C13H11ClN2OPt (space group P-1, No. 2) by r2SCAN+rVV10 shifted to the HSE06 gap → calculated onset above band gap 0.12 eV, onset of direct absorption at 10 per μm 2.14 eV, efficiency of an ideal solar cell 0.5 μm thick by direct absorption 24.5 %
As4Cd2SiSn (space group I-4, No. 82), Sn-on-Cd antisite, 2a (0, 0, 0) by r2SCAN+rVV10 with HSE06 band edges → transition level above valence band (+2/+1) 0.90 eV, transition level below conduction band (+2/+1) 0.02 eV, transition level above valence band (+1/0) 0.91 eV, transition level below conduction band (+1/0) 0.00 eV
half-Heusler TaFeSb (space group F-43m) by r2SCAN meta-GGA (remark: signs depend on the cell's orientation) → electrons' part of the Pockels coefficient (r41) -0.84 pm/V
C32H30Cl4N4O4 (space group P-1, No. 2) by r2SCAN+rVV10 → distance to the next valence band 0.25 eV
CS3Y4 (space group Cmmm, No. 65) by r2SCAN meta-GGA → mean interband ε2 from 800 to 2500 nm 13
Br6CsIn2Ti (space group Cm, No. 8) by r2SCAN+U+rVV10 shifted to the HSE06 gap → calculated onset above band gap 0.12 eV, onset of direct absorption at 10 per μm 2.09 eV, direct absorption at 589 nm 10 per μm, efficiency of an ideal solar cell 0.5 μm thick by direct absorption 29.2 %
Ca2Ge3Ni4 (space group Cmce, No. 64) by r2SCAN meta-GGA → absorption of a small sphere in water (400 to 700 nm) 25 μm²/μm³, absorption of a small sphere in water (700 to 1350 nm) 5.9 μm²/μm³
Ca11Mn2N10 (space group Cm, No. 8) by r2SCAN and HSE06 (remark: signs depend on the cell's orientation) → piezoelectric stress coefficient (e31) -0.03 C/m², piezoelectric stress coefficient (e32) 0.23 C/m², piezoelectric stress coefficient (e33) 0.05 C/m², piezoelectric stress coefficient (e35) -0.01 C/m²
Ba2NiAuN (space group P4/mmm) by r2SCAN meta-GGA → bulk modulus 63 GPa
AuIn4La (space group Cmcm, No. 63) by r2SCAN meta-GGA → states at Fermi level with spin-orbit coupling 0.38 per eV per atom
Au4Ba3In4 (space group Immm, No. 71) by r2SCAN meta-GGA → interband ε2 (0.5 eV) 65, interband ε2 (0.75 eV) 46, interband ε2 (1 eV) 35, interband ε2 (1.25 eV) 27, interband ε2 (1.5 eV) 21, interband ε2 (2 eV) 16
GdP5 (space group P21/m), (10-1) surface, ending in 2 P over GdP2 by r2SCAN meta-GGA → calculated gap at face 0.00 eV
GeBi2Te4 (space group R-3m), Na substituting for Ge, 1 in 4 by HSE06 hybrid DFT → calculated widest gap near the Fermi level 1.056 eV, calculated gap between filled and empty levels 0.000 eV [experiment: undoped GeBi2Te4 (R-3m): band gap 0.2 eV (0 K)]
AgGeHgNaSSe3 (space group P1, No. 1) by DFT (PBEsol) → volume 25.8 Å³ per atom
CsF7Hg2 (space group Cmmm, No. 65) by r2SCAN+rVV10 → calculated band gap 0.00 eV
Au3Ca8Rh2 (space group Cmmm, No. 65) by r2SCAN meta-GGA → mean Bader basin volume (Ca) 16.2 Å³, mean Bader basin volume (Rh) 47.9 Å³, mean Bader basin volume (Au) 40.6 Å³
MgNi2O5 (space group C222_1, No. 20), neutral native Mg interstitial, relative to the pure elements, supercell of 32 atoms by r2SCAN+rVV10 → defect formation energy -4.22 eV
TiV2Ru (space group F-43m) by r2SCAN meta-GGA → volume 14.1 Å³ per atom
Na2InGaF6 (space group R3) by r2SCAN meta-GGA → mean Bader basin volume (Na) 8.4 Å³, mean Bader basin volume (In) 28.5 Å³, mean Bader basin volume (Ga) 6.6 Å³, mean Bader basin volume (F) 15.9 Å³
IrO6ScY (space group P-31c, No. 163), at a temperature of 600 K by r2SCAN meta-GGA → lattice thermal conductivity 3.5 W/(m K), isotopically pure lattice thermal conductivity 3.5 W/(m K), lattice thermal conductivity in 100 nm grains 2.7 W/(m K), lattice thermal diffusivity 1.1 mm²/s, isochoric heat capacity 3.02 MJ/(m³ K), heat capacity weighted anharmonic linewidth percent of frequency 3.4
Au2CuLa (space group I4/mmm, No. 139) by mBEEF → volume 21.2 Å³ per atom
F4NaRh (space group P2_1/c, No. 14) by r2SCAN meta-GGA → distance to the next valence band 0.00 eV
NiCr2GeO6 (space group R3) by r2SCAN+U → nearest neighbours (Ge–O) 1.86 Å, nearest neighbours (Cr–O) 1.96 Å, nearest neighbours (Ni–O) 2.00 Å
Rb2S6ThU (space group P2_1/c, No. 14) by r2SCAN+rVV10 → calculated least direct gap 0.82 eV, calculated band gap with spin-orbit coupling 0.60 eV
Al4Pt2Sc (space group Pnma, No. 62) by r2SCAN meta-GGA → electrons per atom (filled shells, Sc 3d) 1.9, band centre from the Fermi level (filled shells, Sc 3d) -1.96 eV, electrons per atom (filled shells, Pt 5d) 9.0, band centre from the Fermi level (filled shells, Pt 5d) -4.40 eV, electrons per atom (filled shells, Al 3p) 2.2, band centre from the Fermi level (filled shells, Al 3p) -3.74 eV
CoIn2Sn (space group Cmcm) by r2SCAN meta-GGA → net moment 0.14 μB per atom
NaMnCrF6 (space group P321), at 300 K by r2SCAN+U → frequency below which heat is carried in 100 nm grains (50%) 48 cm-1, frequency below which heat is carried in 100 nm grains (90%) 154 cm-1
InPt2Rh (space group I4/mmm, No. 139) by r2SCAN meta-GGA → field gradient's asymmetry (Rh) 0.00
Nb3Te2 (space group I4/mmm, No. 139) by PBEsol + SOC → superconducting gap 0.069 meV, London penetration depth 57 nm, coherence length 1100 nm, Sommerfeld coefficient with phonon enhancement 8.5 mJ/(K² mol of formula units), states of both spins at Fermi level 0.51 per eV per atom, plasma energy 4.1 eV
Bi2OS2 (space group P4/nmm), +6.75% shear strain between [001] and [100] by r2SCAN+D3(BJ)+SOC → energy relative to the unstrained cell 3.899 meV/atom, shear stress 0.898 GPa
N3Sr2Ta (space group Cmcm, No. 63) by r2SCAN meta-GGA → mean Bader basin volume (Sr) 17.6 Å³, mean Bader basin volume (Ta) 11.1 Å³, mean Bader basin volume (N) 16.9 Å³
Ga3La4Sn (space group Pmm2, No. 25) by r2SCAN meta-GGA → density 6.26 g/cm³